First-principles data

Ba2Bi2Sr [Ibam]; r²SCAN+rVV10; stiffness coefficient c11 39.7 GPa; stiffness coefficient c12 24.5 GPa; stiffness coefficient c13 14.4 GPa; stiffness coefficient c22 51.6 GPa; stiffness coefficient c23 11.3 GPa; stiffness coefficient c33 39.9 GPa
Y2C (diyttrium carbide) [Fd-3m]; r²SCAN; total magnetic moment per atom 0.2 μ_B/atom
CuCo2Te4 [Fd-3m]; r²SCAN; E_f -0.2 eV atom⁻¹
tungsten ditelluride/molybdenum sulfide selenide vdW heterojunction; r²SCAN+rVV10; interfacial binding energy (E_b) 17.61 meV Å⁻²; interlayer distance d 3.614 Å; interfacial dipole -0.143 eV
Li3Fe3CrO8 [C2/m]; r²SCAN+U; energy above the hull (EAH) 83 meV per atom; crystal density 4.23 g/cm^3
TmGaF6 [Fm-3m]; r²SCAN; atomic volume 16 A^3/atom
BaPtAlSn2 [Imm2]; GGA-PBEsol; wavenumber of the lowest-lying optical phonon at the Brillouin zone centre (negative if imaginary) 37.58 cm⁻¹
La5MgIn6 [Immm]; r²SCAN; absorption cross section per unit volume of a small sphere in water from 400 to 700 nm 15 μm²/μm³; absorption cross section per unit volume of a small sphere in water from 700 to 1350 nm 4.3 μm²/μm³
AgPSr [P6_3/mmc], Cd atom occupying an Ag lattice site (Cd_Ag); r²SCAN with HSE06 band edges; E(0/+1) - E_VBM 0.76 eV; E_CBM - E(0/+1) 0.13 eV
C12H12ClFN2O3 [P-1]; r²SCAN+rVV10; ⟨q_Bader⟩(C) 0.38 e; ⟨q_Bader⟩(H) 0.11 e; ⟨q_Bader⟩(O) -1.18 e; ⟨q_Bader⟩(N) -0.70 e; ⟨q_Bader⟩(Cl) -0.30 e; ⟨q_Bader⟩(F) -0.69 e
LaPd2Sb [R-3m]; r²SCAN; V_zz at the La nucleus -8.30 ×10²¹ V/m²; EFG asymmetry (La) 0.00; magnitude of C_Q(La) 41.3 MHz; highest nuclear quadrupole resonance frequency of lanthanum 8.86 MHz; V_zz at the Pd nucleus 12.3 ×10²¹ V/m²; EFG asymmetry (Pd) 0.00
LaRu2GaC [Cmcm]; r²SCAN; B_0 149 GPa
BiIMgSr [R-3m], two-dimensional crystal, 2L; rVV10; energy of cleavage 0.2 J m⁻²
Au2Ni3Sr [P6/mmm]; r²SCAN; electron occupation of the 3d subshell per nickel atom 8.9; occupied Ni 3d band center relative to the Fermi level -1.50 eV; electron occupation of the 5d subshell per gold atom 9.7; occupied Au 5d band center relative to the Fermi level -5.02 eV
Co8MoNbRu4W2 [I4mm], at a pressure of 7.5 GPa; DFT-LDA; DOS near E_F (about ±0.4 eV) 0.880 states/eV per atom
CN2O2Y2 [P-3m1]; r²SCAN; E_f -2.4 eV atom⁻¹
AuPb3 [I-42m]; r²SCAN; real permittivity ε′ at 633 nm -20; imaginary dielectric function ε_2(633 nm) 28
B4BiCr3O12 [R32], temperature: 300 K; r²SCAN+U; frequency below which phonons contribute 50% of κ_L 82 cm⁻¹; frequency below which phonons contribute 90% of κ_L 252 cm⁻¹
Ti2Rh2Zn [Immm]; r²SCAN; V_zz at the Ti nucleus -0.82 ×10²¹ V/m²; EFG asymmetry (Ti) 0.19; magnitude of C_Q(Ti) 4.87 MHz; highest nuclear quadrupole resonance frequency of titanium 1.04 MHz; V_zz at the Rh nucleus 15.1 ×10²¹ V/m²; EFG asymmetry (Rh) 0.21
CoNi2S3 [P3m1]; r²SCAN; nearest-neighbour bond length d(Ni–S) 2.17 Å; nearest-neighbour bond length d(Co–S) 2.19 Å
F21Rb5Zr4 [P2_1]; HSE; calculated E_g 8.2 eV
BaBiO6SrY [F-43m]; r²SCAN; density-of-states mass of conduction electrons 1.2 mₑ; conduction band effective density of states N_c at 300 K 3.2e+19 per cm³; splitting between the lowest and second-lowest conduction bands 2.37 eV; hole effective mass m_h* 2.2 mₑ; m_h* (DOS) 6.8 mₑ; effective DOS N_v (T = 300 K) 4.4e+20 per cm³
HfRh3B [Pm-3m]; r²SCAN; shear modulus μ 111 GPa; Young's modulus E 289 GPa; Poisson ratio 0.30; crystal density 12 g/cm^3; incompressibility K 243 GPa; Ranganathan–Ostoja-Starzewski anisotropy index 0.22
InRuSc(10-10) surface [P-62m], 4.4 Å thick; PBEsol+DMFT; maximum PM-phase persistent d-shell moment 0.087 μB; highest instantaneous on-site magnetic moment of the d electrons 1.467 μB; mass enhancement factor 1.088
MgB7 [Imma]; r²SCAN; B_0 190 GPa
B2MoO12Pb6 [Cmcm]; r²SCAN+rVV10; stiffness coefficient c11 84.9 GPa; stiffness coefficient c12 26.6 GPa; stiffness coefficient c13 27.3 GPa; stiffness coefficient c22 70.2 GPa; stiffness coefficient c23 31.4 GPa; stiffness coefficient c33 75.4 GPa
GaRu4V3 [Pmmm]; r²SCAN; ⟨q_Bader⟩(V) 1.15 e; ⟨q_Bader⟩(Ru) -0.96 e; ⟨q_Bader⟩(Ga) 0.41 e
C15 CaIr2 [Fd-3m]; r²SCAN; average Bader volume of Ca 12.1 Å3; average Bader volume of Ir 20.6 Å3
K2NaYCl6 [R-3]; r²SCAN; E_onset (α = 10 μm⁻¹) 6.011 eV; reflectance at 589 nm 6.537 %; refractive index n (λ = 589 nm) 1.687; Im(ñ) at 589 nm 0.000; refractive index n (λ = 193 nm) 2.143; Im(ñ) at 193 nm 0.939
Br2ClRb3 [P-3m1]; r²SCAN+rVV10; B_0 21 GPa
Cr5MnSi2 [P-4m2]; r²SCAN; imaginary part of the interband dielectric function at 0.5 eV 49; imaginary part of the interband dielectric function at 0.75 eV 43; imaginary part of the interband dielectric function at 1 eV 38; imaginary part of the interband dielectric function at 1.25 eV 39; imaginary part of the interband dielectric function at 1.5 eV 36; imaginary part of the interband dielectric function at 2 eV 32
GeKNaO3 [Pna2_1]; r²SCAN; mass-specific isochoric heat capacity at 298 K 0.656 kJ/(kg K)